Crystal  Space group  System  Method  Remark  Energy of substitution [eV]
Si4CGe3  P3m1  B substituting for C, 1 in 4  GGA-PBEsol  -  -1.24
stannite SnHgCu2Se4  -  Cr_Cu, substituted fraction x = 1/8  r2SCAN+rVV10  doubtful: it includes the strain energy of another functional's geometry  0.21
SnGe11  P1  Sb substituting for Ge (site 9 of 11), 1 in 33  PET-MAD-S 1.6 (machine-learned potential)  -  0.53
In3RhCa2  R-3m  Zr_Ca, substituted fraction x = 1/8  r2SCAN+D3(BJ)  doubtful  0.88